Simulation summary

Mn4CoRu3 (P4/mmm, no. 123)
functional: r2SCAN
D(EF): 0.63 per eV per atom

Sr2MgPt4Ga3 (P-4m2, no. 115)
functional: r2SCAN
D(EF): 0.44 per eV per atom

Pt6ZnSn (P4/mmm, no. 123)
functional: r2SCAN
D(EF): 0.74 per eV per atom

MgPt2Cu (P4/mmm, no. 123)
functional: r2SCAN
D(EF): 0.41 per eV per atom